DFT results

Formula, Space group, Method, Result
PdSr₂Si, "R3m, rhombohedral", r²SCAN+rVV10, electric field gradient V_zz at Pd 11.4 ×10²¹ V/m²; η of the EFG at Pd 0.00; abs(C_Q) for Pd 182 MHz; Pd NQR frequency ν_NQR (highest line) 54.6 MHz; electric field gradient V_zz at Si 0.81 ×10²¹ V/m²; η of the EFG at Si 0.00
PtSrBa₂, "Pnna, orthorhombic", r²SCAN, electric field gradient V_zz at Ba 4.97 ×10²¹ V/m²; η of the EFG at Ba 0.31; abs(C_Q) for Ba 28.3 MHz; Ba NQR frequency ν_NQR (highest line) 14.4 MHz; electric field gradient V_zz at Sr -5.98 ×10²¹ V/m²; η of the EFG at Sr 0.21